Simulation summary

Calculations on cotunnite (PbCl2) (space group Pnma, No. 62) with GGA-PBE yield a cell volume of 339.0 Å³ and a number of formula units Z of 4.
Calculations on orthorhombic Ga1 Li1 S1 Se1 (space group I2_12_12_1, No. 24) with SevenNet-l3i5+D3(BJ) (machine-learned potential) yield a unit cell volume of 335.3 Å³, a number of formula units Z of 4 and a volume per atom of 20.95 Å³.
With r²SCAN, we obtain for orthorhombic Mg2 Pr1 Rh1 (space group Cmcm, No. 63) a conventional cell volume of 362.4 Å³ and a number of atoms in the cell of 16.
Calculations on cubic C1 Pu3 Sb1 (space group Pm-3m, No. 221) with r²SCAN yield a unit cell volume of 119.4 Å³, a number of atoms in the cell of 5 and a volume per atom of 23.87 Å³.